Within r²SCAN, Co5Sc2SiB2 (P4/mbm) is found to have a principal EFG component V_zz at the B site of 0.09 ×10²¹ V/m², a η of the EFG at B of 0.90, a B quadrupolar coupling constant C_Q (absolute value) of 0.091 MHz and a B NQR frequency ν_NQR (highest line) of 0.051 MHz. LaRhSe (P3m1) was studied in r²SCAN, where its wavelength at the reflectance minimum equals 400 nm and its R at the reflectance dip equals 37 %.